SrPtSi(100) slab [P213], top layer Si, then Sr by r2SCAN => out-of-plane displacement of outer silicon atoms (positive away from the slab centre) -0.06 angstrom
Nb3N [P-6m2], at the lattice parameters of Re3N by PBEsol => lowest optical-branch frequency at the BZ center (negative for an imaginary mode) -144.3 cm-1